DFT results

[MACE-MPA-0 (machine-learned potential)] TaZrHf2Si2 in Fmm2: unit-cell volume (Z = 4) = 436.7 Å³
[PBE] LuLiO2 in R-3m: unit cell volume (hexagonal axes) = 173.9 Å³, number of formula units Z = 3